DFT results

Q: What does r2SCAN+U give for Mn$_2$Si(P$_2$O$_7$)$_2$ in C2/c?
A: The C11 is 133 GPa, the C12 is 39.5 GPa, the C13 is 40.0 GPa, the C22 is 87.5 GPa, the C23 is 29.2 GPa and the C33 is 126 GPa.

Q: What does r2SCAN give for Li$_4$Al$_3$Ge$_3$O$_{12}$I in P-43n?
A: The electronic part of the relative permittivity (ε$_{el}$) is 2.66, the ε$_{ionic}$ is 2.73, the optical refractive index is 1.63, the refractive index anisotropy (Δn) is 0.000, the sub-bandgap reflectance is 0.058 and the clamped-ion polarisability is 28.3 Å³ per formula unit.

Q: What does r2SCAN give for CaCd$_3$F$_8$ in Pm-3m?
A: The electron density-of-states effective mass is 0.46 m₀, the electron effective density of states (Nc) at 300 K is 7.9e+18 per cm³, the energy distance from the lowest conduction band to the next is 3.96 eV, the hole effective mass is 2.8 m₀, the density-of-states mass m$_d$* for holes is 6.4 m₀ and the valence band effective density of states N$_v$ at 300 K is 4.1e+20 per cm³.

Task: estimate the r2SCAN+rVV10 result for a-Hf$_{0.5}$Mg$_{0.5}$O$_{1.5}$ (remark: a learned potential made the glass).
Answer: site-averaged Hf Born charge 4.70 e, site-averaged Mg Born charge 2.09 e and site-averaged O Born charge -2.26 e